First-principles data

crystal, symmetry, system, method, remark, result
ZnGaInO4, P2/m, "antisite Zn on the Ga sublattice paired with a missing In atom, ordered alloy", PBE0, Zn_Ga–v_In(0) can rearrange into a lower defect; the host may rearrange around Zn_Ga–v_In(0); the host may rearrange around Zn_Ga–v_In(-1); Zn_Ga–v_In can rearrange into a lower defect, transition level above valence band (0/-1) 1.39 eV
Au2BaO4, I4_1/a, antisite Au on the Ba sublattice, HSE, -, transition level above valence band (+1/0) 0.17 eV; transition level below conduction band (+1/0) 2.92 eV; transition level above valence band (0/-1) 1.27 eV; transition level below conduction band (0/-1) 1.83 eV